Compound; Symmetry; Method; Result
Nb4CoSi; #124; r2SCAN; "unscreened plasma energy of free electrons 2.69 eV; least unscreened plasma energy over polarisations 2.51 eV; lowest plasmon 19.68 eV; sunlight absorbed by an opaque piece 40 %; daylight through a 10 nm film 14 %; width of hyperbolic range 0.00 eV"
La3EuZr4O14; #166; r2SCAN; "electrons per atom (filled shells, Eu 4f) 6.2; band centre from the valence band top (filled shells, Eu 4f) -0.81 eV; electrons per atom (filled shells, Zr 4d) 1.7; band centre from the valence band top (filled shells, Zr 4d) -2.90 eV; electrons per atom (filled shells, O 2p) 4.9; band centre from the valence band top (filled shells, O 2p) -1.88 eV"
CsSrPuBr6; P-31c; r²SCAN+rVV10; "energy above hull 65 meV/atom; cohesive energy 3.80 eV/atom; density 4.12 g/cm³; formation energy with spin-orbit coupling -2.080 eV/atom"
Y3Pd4In4; #71; r2SCAN; resistivity times mean free path along worst axis 23.9 ×10⁻¹⁶ Ω m²